First-principles data

Within PBEsol, Ni4Ag (R-3m) is found to have a unit cell volume (hexagonal axes) of 176.1 Å³, a number of formula units Z of 3 and a volume per atom of 11.74 Å³. Within SevenNet-0 (machine-learned potential), Cu₃Mg₂As (R3̄m, No. 166) is found to have a volume of the unit cell (hexagonal axes, Z = 3) of 275.4 Å³ and a volume per atom of 15.30 Å³. Pd₃Ni₂Ru₄ (Immm, No. 71) was studied in MACE-MPA-0 (machine-learned potential), where its unit cell volume (18 atoms) equals 247.7 Å³. Within PBE+U, NaCr4Co3O12 (Im-3) is found to have a conventional cell volume (Z = 2) of 399.6 Å³. Ni₂LaH₆ (P6/mmm, No. 191) was studied in r2SCAN, where its conventional cell volume (Z = 1) equals 75.24 Å³. Within r2SCAN+rVV10, AlGa₂InAs₄ (Pmn2₁, No. 31) is found to have a cell volume V of 381.4 Å³ and a number of formula units Z of 2. Within LDA, ZrCeO₂S₂ (R3m, No. 160) is found to have a unit cell volume (hexagonal axes) of 315.4 Å³, a number of formula units Z of 3 and a volume per atom of 17.52 Å³. CoKCl₃ (P6₃/mmc, No. 194) was studied in HSE06, where its conventional cell volume equals 254.4 Å³, its number of formula units Z equals 2 and its volume per atom equals 25.44 Å³.